{"compound": "Mo2TlO2Cl7", "space_group": "P-1", "system": "Tl_Mo⁰ (5-fold site), 24-atom host supercell", "method": "r2SCAN", "total spin moment m_s of the cell [Bohr magnetons]": 1, "largest on-site spin moment [Bohr magnetons]": 0.680}
{"compound": "zinc-blende GaSb", "system": "Na_Ga, 1 out of 16", "method": "LDA", "remark": "doubtful: the moment doesn't fit the electron count, so bands are partly filled on this k-mesh", "total spin moment m_s of the cell [Bohr magnetons]": 0.888, "largest on-site spin moment [Bohr magnetons]": 0.111}
{"compound": "Cs2TlCl5", "space_group": "I4mm", "system": "neutral Cs vacancy, 32-atom cell", "method": "r2SCAN", "total spin moment m_s of the cell [Bohr magnetons]": 1, "largest on-site spin moment [Bohr magnetons]": 0.062}
{"compound": "Sc2CrSbO8", "space_group": "Cmmm", "system": "neutral Sc vacancy, 24-atom cell", "method": "r2SCAN", "total spin moment m_s of the cell [Bohr magnetons]": 0.967}
{"compound": "MgCrGaS4", "space_group": "Imma", "system": "Br substituting for S (next to 1 Cr, 2 Ga and 1 Mg), 1 in 16", "method": "r2SCAN", "remark": "doubtful: the moment doesn't fit the electron count, so bands are partly filled on this k-mesh", "total spin moment m_s of the cell [Bohr magnetons]": 12.78, "largest on-site spin moment [Bohr magnetons]": 3.205}
{"compound": "GaSH", "space_group": "P1", "system": "Cd substituting for Ga (site 2 of 2), 1 in 8", "method": "LMBJ", "total spin moment m_s of the cell [Bohr magnetons]": 1, "largest on-site spin moment [Bohr magnetons]": 0.175}
{"compound": "Na4NpO5", "space_group": "I4/m", "system": "F substituting for O (6-fold site), 1 in 15", "method": "PBEsol+U", "total spin moment m_s of the cell [Bohr magnetons]": 4, "largest on-site spin moment [Bohr magnetons]": 1.938}
{"compound": "CrCaNaH6", "space_group": "F-43m", "system": "v_Cr⁰, 36-atom host supercell", "method": "PBEsol", "total spin moment m_s of the cell [Bohr magnetons]": 8, "largest on-site spin moment [Bohr magnetons]": 1.972}